At the r2SCAN meta-GGA level, cubic Ti6Ni7Ga16 (100) in #225 (spin-unpolarized) shows a γ_surf of 1.5 J/m².
According to r2SCAN+U+rVV10, trigonal HoCrTeO6 (10-10) in #163 has a γ_surf of 1.8 J/m².
According to PET-OMAD-S (machine-learned potential), tetragonal Sr2PdGa10 (101) in #139 (film thickness 8.6 Å) has a γ_surf of 0.8 J/m².
According to LAK, the (11-20) surface of AlBN2 in R3m (4.3 Å film) (remark: doubtful: it includes the strain energy of another functional's geometry) has a γ_surf of 1.7 J/m².
At the r2SCAN meta-GGA level, hexagonal Rh6Sn4B (10-10) in #194 (Rh2Sn3-terminated, with 4 Rh beneath) shows a γ_surf of 1.4 J/m².
At the r2SCAN meta-GGA level, cubic MgRh2Sb (331) in #225 shows a γ_surf of 0.9 J/m².
According to r2SCAN meta-GGA, monoclinic SrLaMnSbO6 (11-2) in #7 (remark: may be polar) has a γ_surf of 1.0 J/m².
At the r2SCAN+D4 level, orthorhombic P4Se5 (101) in #33 shows a γ_surf of 0.2 J/m².
According to CHGNet 0.3.0 (machine-learned potential), PbFCl-type NdSF (100) (film thickness 9.7 Å) has a γ_surf of 0.7 J/m².
According to r2SCAN+rVV10, the (107) surface of Cr3Mn2 in I4/mmm has a γ_surf of 2.3 J/m².
According to DFT (PBEsol), the (110) surface of LiPtAl2 in Fm-3m has a γ_surf of 1.4 J/m².
At the r2SCAN meta-GGA level, orthorhombic AuP (112) in #74 shows a γ_surf of 0.7 J/m².
At the r2SCAN meta-GGA level, the (10-1) facet of edgarbaileyite (Hg6Si2O7) shows a γ_surf of 0.4 J/m².
At the r2SCAN meta-GGA level, orthorhombic Ti4Al (100) in #74 (film thickness 4.4 Å) shows a γ_surf of 2.0 J/m².
At the r2SCAN+rVV10 level, the (100) facet of tetragonal cadmium diarsenide (CdAs2) in #98 shows a γ_surf of 0.7 J/m².
According to r2SCAN meta-GGA, hexagonal Mn3Fe2Si3 (10-11) in #193 (Mn-terminated, with FeSi beneath) has a γ_surf of 2.0 J/m².
At the r2SCAN meta-GGA level, tetragonal Zr2Ag2Al (102) in #127 shows a γ_surf of 1.5 J/m².
According to r2SCAN meta-GGA, orthorhombic TiVP (112) in #62 has a γ_surf of 2.3 J/m².
At the DFT (PBEsol) level, cubic CaCu4In (210) in #216 shows a γ_surf of 1.4 J/m².
At the r2SCAN+SOC level, the (10-10) surface of Sc6ZnTe2 in P-62m (13.3 Å film) (remark: doubtful: it includes the strain energy of another functional's geometry) shows a γ_surf of 0.9 J/m².
According to r2SCAN+rVV10, tetragonal Pt2NiAl (111) in #123 has a γ_surf of 2.1 J/m².
At the r2SCAN meta-GGA level, cubic Ca4Ta6O19 (211) in #197 shows a γ_surf of 1.0 J/m².
At the r2SCAN meta-GGA level, tetragonal Zn2BiSb3 (110) in #76 shows a γ_surf of 0.5 J/m².
At the r2SCAN meta-GGA level, orthorhombic Mn2FeSn (112) in #44 shows a γ_surf of 1.2 J/m².